Simulation summary

cesium iron arsenide CsFe$_{2}$As$_{2}$ (I4/mmm, No. 139) by PET-OMat-S (machine-learned potential) => formation enthalpy -0.3 eV/atom
Rb$_{4}$Te$_{2}$S$_{5}$ (Cm, No. 8) by r2SCAN+rVV10 => formation enthalpy -0.9 eV/atom
intermetallic Pd$_{3}$Zn$_{2}$In (P4/mmm, No. 123) by DFT-r2SCAN => formation enthalpy -0.6 eV/atom
calcium silver palladium oxide CaAg$_{3}$Pd$_{4}$O$_{12}$ (Im-3, No. 204) by DFT-r2SCAN => formation enthalpy -0.7 eV/atom
protactinium tin sulfide Pa$_{2}$SnS$_{6}$ (C2/c, No. 15) by r2SCAN+rVV10 => formation enthalpy -1.4 eV/atom
InB$_{2}$N$_{2}$P (P3m1, No. 156) by r2SCAN+D3(BJ)-ATM => formation enthalpy 0.1 eV/atom
KEuSiS4 (P21) by HSE06+D3 => formation enthalpy -1.5 eV/atom
iron cobalt phosphide FeCo$_{2}$P$_{3}$ (Pnma, No. 62) by DFT-r2SCAN => formation enthalpy -0.5 eV/atom
thallium zinc selenide Tl$_{2}$ZnSe$_{4}$ (I-4, No. 82) by r2SCAN+rVV10 => formation enthalpy -0.4 eV/atom
intermetallic VRh (Cmmm, No. 65) by DFT-r2SCAN => formation enthalpy -0.4 eV/atom
intermetallic Sc$_{13}$Ag$_{2}$ (P-1, No. 2) by DFT-r2SCAN => formation enthalpy 0.0 eV/atom
In$_{2}$SrAsP (P6$_{3}$mc, No. 186) by r2SCAN+rVV10 => formation enthalpy -0.8 eV/atom
intermetallic NbPd$_{4}$Pt (Cmmm, No. 65) by DFT-r2SCAN => formation enthalpy -0.4 eV/atom
cobalt aluminum sulfide Co$_{2}$Al$_{2}$S$_{5}$ (P1, No. 1) by r2SCAN+rVV10 => formation enthalpy -0.9 eV/atom
cesium magnesium cadmium arsenide CsMg$_{2}$Cd$_{2}$As$_{3}$ (Pmmm, No. 47) by rSCAN (remark: doubtful: it includes the strain energy of another functional's geometry) => formation enthalpy -0.6 eV/atom
intermetallic MnPt$_{4}$Ni$_{3}$ (I4/mmm, No. 139) by DFT-r2SCAN (remark: doubtful: it includes the strain energy of another functional's geometry) => formation enthalpy -0.3 eV/atom